Q: What does r2SCAN+U give for MgNi₂SbO₆ in R3?
A: The nearest neighbours (Sb–O) is 1.97 Å, the nearest neighbours (Ni–O) is 1.98 Å and the nearest neighbours (Mg–O) is 2.03 Å.